Simulation summary

| formula | symmetry | method | total magnetic moment per atom [Bohr magnetons per atom] |
|---|---|---|---|
| Ni3RhPt4 | I4/mmm | DFT-PBEsol | 0.41 |
| rutile-type iridium oxide | - | DFT-r2SCAN | 0.00 |
| BaCuHgF6 | C2 | r²SCAN+U | 0.11 |
| CrTaN2 | Cm | DFT-r2SCAN | 0.00 |
| monoclinic C$_{13}$H$_{10}$CuN$_2$O$_4$ | P2$_1$ | r²SCAN+rVV10 | 0.03 |
| monoclinic Cd$_2$Ta$_2$O$_7$ (cadmium pyrotantalate) | C2/m | DFT-r2SCAN | 0.00 |
| monoclinic CrPbF$_5$ | C2/c | r²SCAN+U | 0.00 |
| CsTl2NpBr8 | P2/m | r²SCAN+rVV10 | 0.00 |